SrZnAsF in No. 129, n-type carriers | r2SCAN + spin-orbit coupling (remark: The undoped crystal's own electrons and holes change the coefficient by 10 μV/K or more up to 10¹⁸ per cm³ at 900 K, and the second set's often at heavier doping and lower temperature too. Those values hang on the gap, and on giving electrons and holes the same relaxation time. r2SCAN usually makes a gap too narrow. HSE06 gives these bands a gap of 1.42 eV) | Seebeck coefficient at 300 K (doping 1e+18 per cm³): -377 μV/K | Seebeck coefficient at 300 K (doping 1e+19 per cm³): -192 μV/K | Seebeck coefficient at 300 K (doping 1e+20 per cm³): -54 μV/K
CaRh$_2$Si$_2$ in No. 139, p-type carriers | HSE06 + spin-orbit coupling | Seebeck coefficient at 300 K (doping 1e+18 per cm³): 1 μV/K | Seebeck coefficient at 300 K (doping 1e+19 per cm³): 1 μV/K | Seebeck coefficient at 300 K (doping 1e+20 per cm³): 1 μV/K | Seebeck coefficient at 300 K (doping 1e+21 per cm³): 0 μV/K
Sr$_2$SnTe$_2$S$_2$ in No. 11, p-type carriers | r2SCAN + spin-orbit coupling (remark: The undoped crystal's own electrons and holes change the coefficient by 10 μV/K or more up to 10¹⁸ per cm³ at 600 K and up to 10¹⁹ at 900 K, and the second set's often at heavier doping and lower temperature too. Those values, of which some even have their sign reversed, hang on the gap, and on giving electrons and holes the same relaxation time. r2SCAN usually makes a gap too narrow. HSE06 gives these bands a gap of 0.87 eV) | Seebeck coefficient at 300 K (doping 1e+18 per cm³): 410 μV/K | Seebeck coefficient at 300 K (doping 1e+19 per cm³): 221 μV/K | Seebeck coefficient at 300 K (doping 1e+20 per cm³): 81 μV/K | Seebeck coefficient at 300 K (doping 1e+21 per cm³): 16 μV/K
BaSc$_2$F$_8$ in No. 12, n-type carriers | HSE06 + spin-orbit coupling (remark: The electrons are so heavy that they may hop rather than move in bands, which the calculation assumes) | Seebeck coefficient at 300 K (doping 1e+18 per cm³): -762 μV/K | Seebeck coefficient at 300 K (doping 1e+19 per cm³): -564 μV/K | Seebeck coefficient at 300 K (doping 1e+20 per cm³): -365 μV/K | Seebeck coefficient at 300 K (doping 1e+21 per cm³): -167 μV/K